Calculated properties

Crystal; Space group; Case; Theory; Remark; Result
tetragonal AgZnAsO4; I-4; N atom occupying an O lattice site; r²SCAN with HSE06 band edges; -; "N_unpaired (q = 0) 1; N_unpaired (q = -1) 0.00"
Zn4Se3S; R3m; S on Zn's site, site 3a at 0 0 0; r²SCAN with HSE06 band edges; -; "N_unpaired (q = +1) 1; N_unpaired (q = 0) 0.00; N_unpaired (q = -2) 0.00"
tetragonal PbO; -; Cl atom occupying an O lattice site; r²SCAN+rVV10 with HSE06 band edges; further charges may be stable; "N_unpaired (q = +1) 0.00; N_unpaired (q = 0) 1"
orthorhombic LaPS; Pnma; vacancy on the La sublattice, crystallographic site 4c, frac. coords. [0.48, 0.25, 0.85]; r²SCAN with HSE06 band edges; further charges may be stable; "N_unpaired (q = -1) 0.00; N_unpaired (q = -2) 1"
MnP4; Cc; Si on P's site, site 4a at 0.03 0.42 0.76; r²SCAN with HSE06 band edges; -; "N_unpaired (q = 0) 1; N_unpaired (q = -1) 0.00"
monoclinic LaSbS2Br2; P21/c; N atom occupying a S lattice site, 4e Wyckoff site, (x, y, z) = (0.16, 0.67, 0.8); r²SCAN+rVV10 with HSE06 band edges; -; "N_unpaired (q = +1) 0.00; N_unpaired (q = 0) 1; N_unpaired (q = -1) 0.00"
olivine-type Mg2SiS4; -; Si interstitial; r²SCAN with HSE06 band edges; -; "N_unpaired (q = +4) 0.00; N_unpaired (q = +2) 0.00; N_unpaired (q = 0) 0.00; N_unpaired (q = -1) 1; N_unpaired (q = -2) 0.00"
orthorhombic MgZn2S3; Imm2; Zn-on-S antisite, 4d position, fractional coordinates 0, 0.17, 0.26; r²SCAN with HSE06 band edges; further charges may be stable; "N_unpaired (q = +2) 0.00; N_unpaired (q = +1) 1; N_unpaired (q = 0) 0.00; N_unpaired (q = -1) 1"
triclinic CuZn3InS5; P1; vacancy on the In sublattice, at (0.5, 0.06, 0.8), Wyckoff 1a; r²SCAN with HSE06 band edges; further charges may be stable; "N_unpaired (q = +1) 0.00; N_unpaired (q = -2) 1; N_unpaired (q = -3) 0.00"
B-type Sc2O3; -; Al atom occupying a Sc lattice site, 4i site at (0.47, 0, 0.18); r²SCAN with HSE06 band edges; -; "N_unpaired (q = +1) 1; N_unpaired (q = 0) 0.00"
pyrite-type PtP2; Pa-3; O on P's site; r²SCAN with HSE06 band edges; further charges may be stable; "N_unpaired (q = +1) 0.00; N_unpaired (q = 0) 1; N_unpaired (q = -1) 0.00"
triclinic Bi2S6O21; P-1; Pb atom occupying a Bi lattice site, 2i site at (0.08, 0.09, 0.26); r²SCAN with HSE06 band edges; further charges may be stable; "N_unpaired (q = 0) 1; N_unpaired (q = -1) 0.00"
rhombohedral Ba2Zr7O16; R-3; vacancy on the Ba sublattice; r²SCAN with HSE06 band edges; -; "N_unpaired (q = +3) 1; N_unpaired (q = +1) 1; N_unpaired (q = 0) 0.00; N_unpaired (q = -2) 0.00"
cubic Ba2YTaO6; Fm-3m; vacancy on the Ta sublattice; r²SCAN with HSE06 band edges; The perfect crystal gains by a distortion that a defect or a carrier set off in another calculation, so it is probably unstable at 0 K, and these numbers are for the undistorted form; "N_unpaired (q = +3) 2; N_unpaired (q = +2) 1; N_unpaired (q = -1) 0.00; N_unpaired (q = -3) 0.00; N_unpaired (q = -4) 1; N_unpaired (q = -5) 0.00"
triclinic Hf7ZrO16; P-1; Al atom occupying a Hf lattice site, 2i site at (0.33, 0.09, 0.97); r²SCAN with HSE06 band edges; -; "N_unpaired (q = +2) 1; N_unpaired (q = +1) 0.00; N_unpaired (q = 0) 1; N_unpaired (q = -1) 0.00"
tetragonal Mg2Cd3Se5; I-4m2; Cd-on-Se antisite, crystallographic site 2c, frac. coords. [0, 0.5, 0.25]; r²SCAN+rVV10 with HSE06 band edges; -; "N_unpaired (q = +2) 0.00; N_unpaired (q = +1) 1; N_unpaired (q = 0) 0.00"
tetragonal ZrO2; -; interstitial Na; r²SCAN with HSE06 band edges; further charges may be stable; "N_unpaired (q = +1) 0.00; N_unpaired (q = 0) 1"
In2GeS4; Pnma; N on S's site, site 4c at 0.09 0.25 0.45; r²SCAN with HSE06 band edges; -; "N_unpaired (q = +1) 0.00; N_unpaired (q = 0) 1; N_unpaired (q = -1) 0.00"
MoSeS; P-3m1; S on Mo's site; r²SCAN+rVV10 with HSE06 band edges; further charges may be stable; "N_unpaired (q = 0) 0.00; N_unpaired (q = -1) 1; N_unpaired (q = -2) 0.00"
β-Si3N4; -; N interstitial; r²SCAN with HSE06 band edges; -; "N_unpaired (q = +2) 1; N_unpaired (q = +1) 0.00; N_unpaired (q = 0) 1; N_unpaired (q = -1) 0.00; N_unpaired (q = -3) 0.00"
wolframite InNbO4; -; vacancy on the O sublattice, 4g site at (0.24, 0.12, 0.6); r²SCAN with HSE06 band edges; further charges may be stable; "N_unpaired (q = +2) 0.00; N_unpaired (q = 0) 0.00; N_unpaired (q = -1) 1"
Nb2MoO8; P1; Ti on Nb's site, site 1a at 0 0 0; r²SCAN with HSE06 band edges; -; "N_unpaired (q = +2) 1; N_unpaired (q = +1) 0.00; N_unpaired (q = -1) 0.00"
Zn2TeSe; P3m1; V on Zn's site, site 1b at 1/3 2/3 0.47; r²SCAN+rVV10 with HSE06 band edges; -; "N_unpaired (q = +1) 2; N_unpaired (q = 0) 3"
tetragonal AgMg2InSe4; I-42m; Zn atom occupying an In lattice site; r²SCAN+rVV10 with HSE06 band edges; -; "N_unpaired (q = 0) 1; N_unpaired (q = -1) 0.00"